CoBa2I6 [C2/m] was studied in r2SCAN+rVV10, where its minimum optical phonon frequency ω_min at the Γ point (imaginary modes negative) equals -84.41 cm⁻¹.